| crystal | symmetry | case | theory | Seebeck coefficient at 300 K (doping 1e+18 per cm³) [μV/K] | Seebeck coefficient at 300 K (doping 1e+19 per cm³) [μV/K] | Seebeck coefficient at 300 K (doping 1e+20 per cm³) [μV/K] | Seebeck coefficient at 300 K (doping 1e+21 per cm³) [μV/K] |
|---|---|---|---|---|---|---|---|
| LaInTeO6 | P312 | holes | HSE06 with spin–orbit coupling | 756 | 558 | 362 | 183 |